Calculated properties

LiAlO2 in I41/amd / MACE-MPA-0 (machine-learned potential) / conventional cell volume 129.4 Å³ / number of formula units Z 4
Sc4RhPt2 in R-3m / r²SCAN / conventional cell volume (hexagonal axes, Z = 3) 403.0 Å³
V2Ni13 in P-1 / MEAM (force field) / conventional cell volume (15 atoms) 173.3 Å³
CsCl2 in I4/mmm / PBEsol / conventional cell volume (Z = 4) 451.3 Å³
YAl3N4 in Pm-3m / PET-MAD-S 1.6 (machine-learned potential) / conventional cell volume 82.62 Å³ / number of atoms in the cell 8 / volume per atom 10.33 Å³
Sc3Ga4 in Immm / PBEsol / conventional cell volume 254.4 Å³ / number of atoms in the cell 14
SrTa11Si24 in C2 / r²SCAN / conventional cell volume (Z = 2) 1072 Å³ / volume per atom 14.89 Å³
SrZn2SnGe in I4mm / LDA / conventional cell volume 211.0 Å³ / number of formula units Z 2
MgMnCu4Zn2 in P4/mmm / vdW-DF2 / conventional cell volume (Z = 1) 117.9 Å³ / volume per atom 14.73 Å³
FeNi2 in I4_1/amd / EAM (force field) / conventional cell volume (Z = 8) 249.6 Å³
LuLi2Ag3 in P-3m1 / PET-OMAD-S (machine-learned potential) / conventional cell volume 107.1 Å³ / number of formula units Z 1
HfTaB4 in P6/mmm / revTPSS / conventional cell volume (6 atoms) 56.20 Å³
SnSi2O6 in C222 / PET-MAD-S 1.6 (machine-learned potential) / conventional cell volume (18 atoms) 291.1 Å³ / volume per atom 16.17 Å³
MgSn2Zn4O7 in R3m / MACE-MPA-0 (machine-learned potential) / conventional cell volume (hexagonal axes) 587.4 Å³ / number of atoms in the cell 42 / volume per atom 13.99 Å³
W4Fe2Ge in I4/mmm / r²SCAN / conventional cell volume (Z = 18) 1835 Å³
Ba3Pt2Zn in Pnma / r²SCAN / conventional cell volume (24 atoms) 755.3 Å³